Si₀.₅B₀.₄₄Na₀.₀₆Ox glass | r2SCAN (remark: a learned potential made the glass) | ε_s: 4.08
HfSiOx glass (Hf:Si = 52:48) | r2SCAN (remark: a learned potential made the glass) | ε_s: 9.255
amorphous Si50La30B20 oxynitride with 11% N | r2SCAN (remark: a learned potential made the glass) | ε_s: 10.8
Hf₀.₃₇Al₀.₂₈Y₀.₂₆La₀.₀₉Ox glass | r2SCAN (remark: a learned potential made the glass) | ε_s: 17.328
ZrSiOx glass (Zr:Si = 58:42) | r2SCAN (remark: a learned potential made the glass) | ε_s: 13.155
zinc gallium indium oxide glass (Ga/(Zn+Ga+In) = 0.2, In/(Zn+Ga+In) = 0.17) | r2SCAN (remark: a learned potential made the glass) | ε_s: 12.448
Ta₀.₉₃Al₀.₀₇Ox glass | r2SCAN (remark: a learned potential made the glass) | ε_s: 18.526
Hf₀.₆₆Al₀.₂₉Zr₀.₀₅Ox glass | r2SCAN (remark: a learned potential made the glass) | ε_s: 17.5